[r2SCAN] Re8 Ru1 W1 (Amm2): net moment = 0.00 μB/formula unit